Simulation summary

wurtzite InP, point defect Pᵢ / r²SCAN+rVV10 with HSE06 band edges (remark: further charges may be stable) / (+3/+1) charge transition level above the VBM 0.05 eV / (+3/+1) charge transition level below the CBM 1.43 eV / (+1/0) charge transition level above the VBM 0.67 eV / donor ionization energy (+1/0) 0.81 eV / acceptor ionization energy (0/−1) 1.21 eV / (0/−1) charge transition level below the CBM 0.27 eV
Hg₂P₂O₇·2H₂O (P1̄, no. 2), point defect Ag_{Hg}, 2i site at (0.19, 0.23, 0.02) / r²SCAN with HSE06 band edges / (+1/0) charge transition level above the VBM 0.69 eV / donor ionization energy (+1/0) 3.08 eV / acceptor ionization energy (0/−1) 1.93 eV / (0/−1) charge transition level below the CBM 1.84 eV
Na3NdSc2Te6 (C2/m), Nd on Na's site, site 2a at 0 0 0 / r²SCAN+rVV10 with HSE06 band edges (remark: further charges may be stable; 4f levels left out) / (+2/+1) charge transition level above the VBM 1.40 eV / (+2/+1) charge transition level below the CBM 0.12 eV / (+1/0) charge transition level above the VBM 1.49 eV / donor ionization energy (+1/0) 0.03 eV
PoO₂ (Fm3̄m, no. 225), point defect F_{O} / HSE06 / (+1/0) charge transition level above the VBM 2.58 eV / donor ionization energy (+1/0) 0.00 eV
YPtSb (F-43m), Te on Sb's site / r²SCAN with HSE06 band edges (remark: further charges may be stable) / (+1/0) charge transition level above the VBM 0.79 eV / donor ionization energy (+1/0) 0.00 eV
2H-AlN, (Hf_{Al}–Ga_{Al}) defect complex / HSE06 / (+1/0) charge transition level above the VBM 4.95 eV / donor ionization energy (+1/0) 0.65 eV / acceptor ionization energy (0/−1) 5.03 eV / (0/−1) charge transition level below the CBM 0.56 eV
α-As₂Se₃, point defect Se_{As}, crystallographic site 4e, x/a = 0.37, y/b = 0.2, z/c = 0.76 / HSE06 / (+1/0) charge transition level above the VBM 0.93 eV / donor ionization energy (+1/0) 1.14 eV / acceptor ionization energy (0/−1) 1.01 eV / (0/−1) charge transition level below the CBM 1.06 eV
Cd₄OS₃ (Pmn2₁, no. 31), point defect Hᵢ / r²SCAN with HSE06 band edges / (+1/0) charge transition level above the VBM 1.75 eV / donor ionization energy (+1/0) 0.02 eV